rhombohedral Ac$_2$GaRhO$_6$ (R$\bar{3}$) by HSE06 → calculated E$_g$ 2.76 eV
rhombohedral Li$_3$FeF$_6$ (lithium hexafluoroferrate) (R3) by HSE06 → calculated E$_g$ 5.40 eV
tetragonal Cs$_4$Au$_2$O (I$\bar{4}$2m) by HSE06 → calculated E$_g$ 1.55 eV
hexagonal AuPd$_2$Sn (P$\bar{6}$m2) by PBE → calculated E$_g$ 0.00 eV